First-principles data

formula, space group, functional, result
Hf2TiAgC, #123, r²SCAN, intraband plasma frequency 3.11 eV; √⟨v_F²⟩ 3.96 ×10⁵ m/s; figure of merit ρ0λ 21.1 ×10⁻¹⁶ Ω m²
PdZn3, #139, r²SCAN, intraband plasma frequency 7.74 eV; √⟨v_F²⟩ 10.6 ×10⁵ m/s; figure of merit ρ0λ 9.04 ×10⁻¹⁶ Ω m²; lowest Drude plasma frequency 7.18 eV; Drude plasma energy (maximum over directions) 8.00 eV; best-axis ρλ 8.76 ×10⁻¹⁶ Ω m²
BaMgRuGa2, P4/mmm, r²SCAN, intraband plasma frequency 3.24 eV; √⟨v_F²⟩ 5.81 ×10⁵ m/s; figure of merit ρ0λ 28.9 ×10⁻¹⁶ Ω m²; lowest Drude plasma frequency 3.10 eV; Drude plasma energy (maximum over directions) 3.31 eV; best-axis ρλ 27.4 ×10⁻¹⁶ Ω m²
Gd3Co2Ge4, #12, r²SCAN, intraband plasma frequency 2.04 eV; √⟨v_F²⟩ 2.89 ×10⁵ m/s; figure of merit ρ0λ 36.7 ×10⁻¹⁶ Ω m²; lowest Drude plasma frequency 1.60 eV; Drude plasma energy (maximum over directions) 2.37 eV; best-axis ρλ 29.9 ×10⁻¹⁶ Ω m²
Ca2Pt7AlSi3, I-4m2, r²SCAN, intraband plasma frequency 3.24 eV; √⟨v_F²⟩ 5.55 ×10⁵ m/s; figure of merit ρ0λ 26.6 ×10⁻¹⁶ Ω m²; lowest Drude plasma frequency 1.61 eV; Drude plasma energy (maximum over directions) 3.80 eV; best-axis ρλ 19.4 ×10⁻¹⁶ Ω m²
CaLaAuSn, #216, r²SCAN, intraband plasma frequency 1.23 eV; √⟨v_F²⟩ 3.50 ×10⁵ m/s; figure of merit ρ0λ 123 ×10⁻¹⁶ Ω m²
ZrRh4Sn6, I-42m, r²SCAN, intraband plasma frequency 2.66 eV; √⟨v_F²⟩ 3.67 ×10⁵ m/s; figure of merit ρ0λ 28.1 ×10⁻¹⁶ Ω m²; lowest Drude plasma frequency 2.37 eV; Drude plasma energy (maximum over directions) 3.16 eV; best-axis ρλ 20.4 ×10⁻¹⁶ Ω m²
La2ZnSi, Fm-3m, r²SCAN, intraband plasma frequency 3.89 eV; √⟨v_F²⟩ 5.27 ×10⁵ m/s; figure of merit ρ0λ 19.3 ×10⁻¹⁶ Ω m²
beta′-AgZn, Pm-3m, r²SCAN, intraband plasma frequency 9.71 eV; √⟨v_F²⟩ 15.4 ×10⁵ m/s; figure of merit ρ0λ 8.12 ×10⁻¹⁶ Ω m²
La2BiSb, R-3m, r2SCAN+rVV10, intraband plasma frequency 1.03 eV; √⟨v_F²⟩ 4.27 ×10⁵ m/s; figure of merit ρ0λ 205 ×10⁻¹⁶ Ω m²; lowest Drude plasma frequency 1.03 eV; Drude plasma energy (maximum over directions) 1.04 eV; best-axis ρλ 205 ×10⁻¹⁶ Ω m²
YRhB4, #139, r²SCAN, intraband plasma frequency 2.66 eV; √⟨v_F²⟩ 4.15 ×10⁵ m/s; figure of merit ρ0λ 31.4 ×10⁻¹⁶ Ω m²; lowest Drude plasma frequency 1.91 eV; Drude plasma energy (maximum over directions) 2.97 eV; best-axis ρλ 25.9 ×10⁻¹⁶ Ω m²
Ca3MgAg8, #160, r²SCAN, intraband plasma frequency 4.76 eV; √⟨v_F²⟩ 6.32 ×10⁵ m/s; figure of merit ρ0λ 15.0 ×10⁻¹⁶ Ω m²; lowest Drude plasma frequency 4.47 eV; Drude plasma energy (maximum over directions) 5.29 eV; best-axis ρλ 12.8 ×10⁻¹⁶ Ω m²